Simulation summary

LaZn2PN4 (space group I-42m, tetragonal); r²SCAN shifted to the HSE06 gap; threshold energy for direct absorption of 1 per micrometer 3.87 eV; calculated E_onset − Eg 0.66 eV; threshold energy for direct absorption of 10 per micrometer 4.48 eV; linear absorption coefficient (direct transitions, 589 nm) 0.00 per μm; ideal solar cell efficiency η (thickness L = 0.5 μm, direct absorption) 0.2 %
LaAu2Al3 (space group C2/m, monoclinic); r2SCAN; volume 20.0 Å^3/atom